Calculated properties

r2SCAN gives Ba9Sr2Ca (P4/mmm) a volume of 63 Å3/atom.
PET-OMat-S (machine-learned potential) gives ordered In2.5Al0.5N2P (P3m1) an elastic constant C44 of 29.15 GPa, a Poisson's ratio (Hill) of 0.342, an empirically estimated Vickers hardness of 4.853 GPa, a polycrystalline longitudinal sound velocity of 4.937 km/s, a vt (polycrystal) of 2.420 km/s and a ΘD (elastic) of 308.0 K.
r²SCAN+rVV10 gives Pd6Ge2Bi (P-62m) a ΔHf of -0.4 eV atom⁻¹.
r²SCAN+rVV10 gives ordered Hg0.25Cd0.75Se (Pmn21) a stiffness coefficient c44 of 11.6 GPa, a stiffness coefficient c55 of 11.5 GPa and a stiffness coefficient c66 of 12.5 GPa.
r²SCAN with HSE06 band edges predicts that iodine at the selenium position in RuPSe (P21/c) has a zero-phonon line for hole capture in charge state 0 of 0.60 eV, a dFC (hole capture, initial charge state 0) of 0.20 eV, an average vibrational quantum for hole capture by a center of charge 0 of 30 meV, a lower-bound estimate of the Huang–Rhys parameter S for hole trapping in charge state 0 of 6.5, a classical hole capture barrier from the configuration coordinate diagram (initial charge 0) of 0.21 eV and a PL peak position for radiative hole capture by the 0 charge state of 0.41 eV.
r²SCAN + spin-orbit coupling gives electron transport in SrZn(OH)4·H2O (P-1) a 600 K Seebeck coefficient when doped to 1e+18 carriers per cubic centimeter of -485 uV/K, a 600 K Seebeck coefficient when doped to 1e+19 carriers per cubic centimeter of -290 uV/K and a 600 K Seebeck coefficient when doped to 1e+20 carriers per cubic centimeter of -118 uV/K.
r2SCAN predicts that Li2ScHfPd2In2 (P-4m2) has an occupation n_3d per Sc atom of 1.8, a DOS-weighted average of E − EF over occupied Sc 3d states of -1.54 eV, an occupation n_5d per Hf atom of 3.0, a DOS-weighted average of E − EF over occupied Hf 5d states of -1.91 eV, an occupation n_4d per Pd atom of 9.2 and a DOS-weighted average of E − EF over occupied Pd 4d states of -3.42 eV.
r2SCAN predicts that Pd14CuTe (Amm2) has a net spin magnetic moment including spin–orbit interaction of 2.15 μB per formula unit.
PBEsol predicts that Ca4Zr3PbO12 (Im-3m) has a wavenumber of the lowest-lying optical phonon at the Brillouin zone centre (negative if imaginary) of -233.8 cm-1, a mean clamped-ion dielectric constant of 4.728, a directionally averaged long-wavelength refractive index of 2.174 and a birefringence Δn (ne − no) of 0.000.
r²SCAN+U shifted to the HSE06 gap gives CoFeP2O7 (P1) a principal refractive index at 589 nm (27° from a) of 1.73, a RI at 589 nm (32° from the c axis) of 1.75 and a real part of the refractive index at 589 nm with the electric field 24° off the b axis of 1.77.
HSE06 gives Ba2GaNbO6 (Fm-3m) a calculated smallest valence-to-conduction band gap at the same k-point of 4.960 eV.
HSEsol gives La2Ir3CuGa4 (P-4m2) (+2% biaxial strain in the (110) plane) a calculated bandgap energy of 0.0 eV.
r2SCAN predicts that BaSb2B4O12 (C2/c) has a stiffness coefficient c44 of 55.5 GPa, a stiffness coefficient c55 of 55.5 GPa, a stiffness coefficient c66 of 71.9 GPa, a stiffness coefficient c15 of 28.6 GPa, a stiffness coefficient c25 of -7.0 GPa and a stiffness coefficient c35 of -22.2 GPa.
r2SCAN gives Sr2ScAlS5 (Cmc21) a VB1–VB2 splitting of 0.00 eV.
r2SCAN predicts that Mn2RuGe (F-43m) (remark: elastically unstable) has a mass density of 8.71 g/cm³.
r²SCAN+U predicts that CoTiTa2O8 (Immm) has a magnetization M of 0.0 μ_B/atom.